DFT results

Formula, Symmetry, Theory, Result
Ba6PtSb2N, P2_1/c, r2SCAN+rVV10, distance to the convex hull 91 meV atom⁻¹; cohesive energy of the solid 3.98 eV per atom; total density of states (TDOS) at EF 0.29 per eV per atom; band value of the electronic specific heat coefficient 6.8 mJ/(mol K²); theoretical density 5.76 g/cm3; spin-orbit-corrected formation energy per atom -0.979 eV per atom
PtSiBi, C2/m, r2SCAN meta-GGA, distance to the convex hull 99 meV atom⁻¹; cohesive energy of the solid 4.57 eV per atom; total density of states (TDOS) at EF 0.30 per eV per atom; band value of the electronic specific heat coefficient 2.13 mJ/(mol K²); theoretical density 11.15 g/cm3; spin-orbit-corrected formation energy per atom -0.320 eV per atom
Rb2KEuI6, C2/m, r2SCAN+rVV10, distance to the convex hull 56 meV atom⁻¹; cohesive energy of the solid 2.93 eV per atom; total density of states (TDOS) at EF 0.33 per eV per atom; band value of the electronic specific heat coefficient 7.8 mJ/(mol K²); theoretical density 3.94 g/cm3; spin-orbit-corrected formation energy per atom -1.554 eV per atom
Hf3ZrCo, Cmmm, r2SCAN meta-GGA, distance to the convex hull 80 meV atom⁻¹; cohesive energy of the solid 5.99 eV per atom; total density of states (TDOS) at EF 1.01 per eV per atom; band value of the electronic specific heat coefficient 11.90 mJ/(mol K²); theoretical density 11.34 g/cm3; spin-orbit-corrected formation energy per atom -0.102 eV per atom
La2RuIn8, P4/mmm, r2SCAN meta-GGA, distance to the convex hull 4 meV atom⁻¹; cohesive energy of the solid 3.52 eV per atom; total density of states (TDOS) at EF 0.38 per eV per atom; band value of the electronic specific heat coefficient 10.0 mJ/(mol K²); theoretical density 7.77 g/cm3
W3Co3N, Fd-3m, r2SCAN meta-GGA, distance to the convex hull 81 meV atom⁻¹; cohesive energy of the solid 6.18 eV per atom; total density of states (TDOS) at EF 0.58 per eV per atom; band value of the electronic specific heat coefficient 9.66 mJ/(mol K²); theoretical density 14.82 g/cm3; spin-orbit-corrected formation energy per atom -0.041 eV per atom
V2Mo3Al, C2/m, r2SCAN meta-GGA, distance to the convex hull 85 meV atom⁻¹; cohesive energy of the solid 5.11 eV per atom; total density of states (TDOS) at EF 0.72 per eV per atom; band value of the electronic specific heat coefficient 10.14 mJ/(mol K²); theoretical density 7.84 g/cm3
Ca3Ni4Ge2, C2/m, r2SCAN meta-GGA, distance to the convex hull 18 meV atom⁻¹; cohesive energy of the solid 4.06 eV per atom; total density of states (TDOS) at EF 0.50 per eV per atom; band value of the electronic specific heat coefficient 10.53 mJ/(mol K²); theoretical density 5.07 g/cm3
Mg6PtGa2, P-62m, r2SCAN meta-GGA, distance to the convex hull 19 meV atom⁻¹; cohesive energy of the solid 2.76 eV per atom; total density of states (TDOS) at EF 0.35 per eV per atom; band value of the electronic specific heat coefficient 7.47 mJ/(mol K²); theoretical density 4.65 g/cm3; spin-orbit-corrected formation energy per atom -0.351 eV per atom
ZrTaC, C2/m, r2SCAN meta-GGA, distance to the convex hull 69 meV atom⁻¹; cohesive energy of the solid 7.74 eV per atom; total density of states (TDOS) at EF 0.58 per eV per atom; band value of the electronic specific heat coefficient 4.11 mJ/(mol K²); theoretical density 10.23 g/cm3; spin-orbit-corrected formation energy per atom -0.662 eV per atom
YPdAuIn, F-43m, r2SCAN meta-GGA, distance to the convex hull 41 meV atom⁻¹; cohesive energy of the solid 4.32 eV per atom; total density of states (TDOS) at EF 0.47 per eV per atom; band value of the electronic specific heat coefficient 4.48 mJ/(mol K²); theoretical density 10.47 g/cm3; spin-orbit-corrected formation energy per atom -0.812 eV per atom
CuInTiSe2S, Cmcm, r2SCAN meta-GGA, distance to the convex hull 100 meV atom⁻¹; cohesive energy of the solid 4.01 eV per atom; total density of states (TDOS) at EF 0.05 per eV per atom; band value of the electronic specific heat coefficient 0.78 mJ/(mol K²); theoretical density 5.61 g/cm3
VSn2, Fddd, r2SCAN meta-GGA, distance to the convex hull 38 meV atom⁻¹; cohesive energy of the solid 3.78 eV per atom; total density of states (TDOS) at EF 0.47 per eV per atom; band value of the electronic specific heat coefficient 3.33 mJ/(mol K²); theoretical density 7.71 g/cm3; spin-orbit-corrected formation energy per atom -0.045 eV per atom
NbPtB, Cmcm, r2SCAN meta-GGA, distance to the convex hull 8 meV atom⁻¹; cohesive energy of the solid 6.87 eV per atom; total density of states (TDOS) at EF 0.37 per eV per atom; band value of the electronic specific heat coefficient 2.64 mJ/(mol K²); theoretical density 13.05 g/cm3; spin-orbit-corrected formation energy per atom -0.759 eV per atom
TaNb5Ru4, C2/m, r2SCAN meta-GGA, distance to the convex hull 24 meV atom⁻¹; cohesive energy of the solid 6.82 eV per atom; total density of states (TDOS) at EF 0.69 per eV per atom; band value of the electronic specific heat coefficient 16.3 mJ/(mol K²); theoretical density 10.84 g/cm3; spin-orbit-corrected formation energy per atom -0.293 eV per atom
La2CuAs3O, Pnma, r2SCAN meta-GGA, distance to the convex hull 0.0 meV atom⁻¹; cohesive energy of the solid 4.97 eV per atom; total density of states (TDOS) at EF 0.10 per eV per atom; band value of the electronic specific heat coefficient 1.68 mJ/(mol K²); theoretical density 6.48 g/cm3
Ga8Ge, Fmmm, r2SCAN meta-GGA, distance to the convex hull 136 meV atom⁻¹; cohesive energy of the solid 2.82 eV per atom; total density of states (TDOS) at EF 0.39 per eV per atom; band value of the electronic specific heat coefficient 8.28 mJ/(mol K²); theoretical density 6.41 g/cm3
ScVCu4Al2, I41/amd, r2SCAN meta-GGA, distance to the convex hull 73 meV atom⁻¹; cohesive energy of the solid 4.20 eV per atom; total density of states (TDOS) at EF 0.42 per eV per atom; band value of the electronic specific heat coefficient 7.92 mJ/(mol K²); theoretical density 6.09 g/cm3
TiNb2Sb, Ama2, r2SCAN meta-GGA, distance to the convex hull 14 meV atom⁻¹; cohesive energy of the solid 5.40 eV per atom; total density of states (TDOS) at EF 1.17 per eV per atom; band value of the electronic specific heat coefficient 11.00 mJ/(mol K²); theoretical density 8.13 g/cm3; spin-orbit-corrected formation energy per atom -0.375 eV per atom
La5InSn3, P63/mcm, r2SCAN meta-GGA, distance to the convex hull 77 meV atom⁻¹; cohesive energy of the solid 4.33 eV per atom; total density of states (TDOS) at EF 0.79 per eV per atom; band value of the electronic specific heat coefficient 16.65 mJ/(mol K²); theoretical density 6.68 g/cm3; spin-orbit-corrected formation energy per atom -0.797 eV per atom
Nb2WO7F, Cmmm, r2SCAN+U, distance to the convex hull 30 meV atom⁻¹; total density of states (TDOS) at EF 0.16 per eV per atom; band value of the electronic specific heat coefficient 4.3 mJ/(mol K²); theoretical density 6.34 g/cm3; Fermi-level DOS including spin-orbit effects 0.18 per eV per atom
Y5Bi4Te, I4/m, r2SCAN+rVV10, distance to the convex hull 1 meV atom⁻¹; cohesive energy of the solid 4.69 eV per atom; total density of states (TDOS) at EF 0.23 per eV per atom; band value of the electronic specific heat coefficient 5.4 mJ/(mol K²); theoretical density 7.61 g/cm3; spin-orbit-corrected formation energy per atom -1.228 eV per atom
Co2Mn3Cr3O16, Cm, r2SCAN+U, distance to the convex hull 145 meV atom⁻¹; total density of states (TDOS) at EF 0.28 per eV per atom; band value of the electronic specific heat coefficient 15.8 mJ/(mol K²); theoretical density 4.83 g/cm3
V3Mn8Al, P3m1, r2SCAN meta-GGA, distance to the convex hull 242 meV atom⁻¹; cohesive energy of the solid 3.58 eV per atom; total density of states (TDOS) at EF 0.76 per eV per atom; band value of the electronic specific heat coefficient 21.6 mJ/(mol K²); theoretical density 6.50 g/cm3